- AuGaS2 in I-42d: DFT (r2SCAN) m_h (∥ ab) 1.0 mₑ, effective mass of holes in the c direction 0.32 mₑ
- Ba3CrTa2O9 in C2/m: r2SCAN+U hole effective mass m_h* at 4° from the (100) normal 19 mₑ, hole effective mass along [010] 34 mₑ